## Ca2Ir5Si4 (calcium iridium silicide) (Fmmm, #69)
r²SCAN results
Ir 5d PDOS per atom integrated over occupied states: 8.2
mean energy of the filled iridium 5d states measured from the Fermi level: -3.44 eV
Si 3p PDOS per atom integrated over occupied states: 2.8
mean energy of the filled silicon 3p states measured from the Fermi level: -4.61 eV